Computed values

r2SCAN with HSE06 band edges run on NaSn2(PO4)3 (space group R-3c), Mg on Na's site finished: ZPL for capture of a valence-band hole (initial charge state -1) = 3.56 eV, Franck–Condon relaxation energy on hole trapping by the -1 charge state = 1.62 eV, mean phonon energy of the q → q + 1 hole-capture transition with q = -1 = 62 meV, classical hole capture barrier from the configuration coordinate diagram (initial charge -1) = 0.58 eV, emission peak energy for radiative hole capture in charge state -1 = 1.94 eV, emission linewidth at 300 K for hole capture by the -1 charge state = 0.82 eV
r2SCAN+rVV10 run on orthorhombic Ag₂GeTe₂S (space group No. 36) finished: formation energy from the elements = -0.09 eV/atom
r2SCAN+rVV10 with HSE06 band edges run on monoclinic Cu₂CdSnTeSe₃ (space group No. 8), Pr_{Cd} center (remark: 4f levels left out) finished: (+/0) defect level above the top of the valence band = 0.59 eV, (+/0) defect level below the bottom of the conduction band = 0.01 eV
r2SCAN run on orthorhombic La₂YPt₂AgIn₃ (space group No. 38) finished: average Bader volume of La = 21.9 Å³, average Bader volume of Y = 16.3 Å³, average Bader volume of Pt = 29.1 Å³, average Bader volume of Ag = 22.9 Å³, average Bader volume of In = 24.2 Å³
HSE06 + SOC run on triclinic Ge₇Si₂₅ (space group No. 1) finished: intrinsic σ/τ at 600 K = 0.00047 ×10¹⁸ per Ω m s, intrinsic σ/τ at 900 K = 0.024 ×10¹⁸ per Ω m s
r2SCAN run on B2 CaCd (space group Pm-3m) finished: bulk modulus = 35 GPa
r2SCAN run on tetragonal Y₂AgZn₃Ga₄ (space group No. 115) finished: hyperbolic bandwidth = 0.00 eV, absorptive part ε2 of the interband dielectric function averaged from 800 to 2500 nm = 33
BEEF-vdW run on hexagonal Ti₂CN (space group No. 194) finished: calculated band-gap energy = 0.00 eV
r2SCAN run on AgSeF6 (space group Fm-3m) finished: modulus of rigidity (G) = 13.0 GPa, modulus of elasticity in tension = 35.9 GPa, Poisson's ratio = 0.38, crystal density = 3.51 g/cm3, bulk modulus B = 50.5 GPa, universal anisotropic index = 10
r2SCAN run on trigonal BiRuSbO₆ (space group No. 163) finished: conduction-band density-of-states effective mass = 9.5 mₑ, conduction-band effective DOS at 300 K = 7.3e+20 cm⁻³, splitting between the lowest CB and the next like-spin CB = 0.18 eV, mh* = 3.3 mₑ, DOS effective mass m*_DOS (holes) = 4.8 mₑ, 300 K effective density of valence-band states NV = 2.6e+20 cm⁻³
r2SCAN run on Sc4Mg3Au (space group P4/mmm) finished: formation energy from the elements = -0.25 eV/atom
r2SCAN+rVV10 run on BaCaZnCd (space group F-43m), on the lattice of BaCaZnIn finished: density of electronic states g(E) within roughly 0.2 eV on either side of the Fermi level = 0.788 states/eV per atom, average Fermi velocity = 4.329 10⁵ m/s
r2SCAN run on monoclinic Ti₃WB₄ (space group No. 6) (remark: metallic, and in good metals electrons carry most of the heat) finished: B/G ratio = 1.19, speed of sound (longitudinal) = 8.50 km/s, S-wave velocity VS = 5.35 km/s, mean sound velocity vm = 5.89 km/s, Debye temperature TD = 804 K, amorphous limit of the lattice thermal conductivity = 2.2 W/m·K
HSE06 run on hexagonal beryllia (BeO) (space group No. 176), (101̄1) surface plane, outermost layer BeO, subsurface BeO and BeO, from the bulk band edges finished: surface ionisation energy = 8.50 eV
r2SCAN run on tetragonal Ti₂WFe₅B₂ (space group No. 127) finished: nearest-neighbour Fe–B distance = 2.05 Å, nearest-neighbour W–Fe distance = 2.45 Å, nearest-neighbour Ti–B distance = 2.52 Å
r2SCAN run on monoclinic Cu₂ZrS₃ (space group No. 12) finished: energy above the hull (EAH) = 0.0 meV per atom, cohesive energy = 4.76 eV/atom, crystal density = 4.62 g/cm3